Calculated properties

BiNi3 [Pm-3m] by optPBE-vdW => density of states within about 0.4 eV of the Fermi level 0.824 states/eV per atom